Calculated properties

## triclinic NH<sub>4</sub>Na<sub>2</sub>Tl<sub>3</sub>Be<sub>2</sub>InAlF<sub>14</sub> in #1
r²SCAN results
bulk modulus: 32 GPa

## Tl4Ag2Hg5Te8 in P-1
GGA-PBEsol results
bulk modulus: 29 GPa

## trigonal Co<sub>3</sub>Fe<sub>2</sub>Ge in #164
r²SCAN results
bulk modulus: 206 GPa

## orthorhombic Al<sub>3</sub>CuCa<sub>4</sub> in #25
r²SCAN results
bulk modulus: 34 GPa

## monoclinic MoWNbS<sub>6</sub> in #8
rVV10 results
bulk modulus: 57 GPa